Simulation summary

## CdAlSbTe (Pmm2, #25), (010)-oriented surface
HSE06, as a correction to r²SCAN+rVV10 results
remark: from the mean of two faces 0.5 eV apart
HSE06 depth of the valence band maximum below the vacuum level: 4.93 eV
surface hybrid-functional (HSE06) electron affinity at the most stable facet: 3.91 eV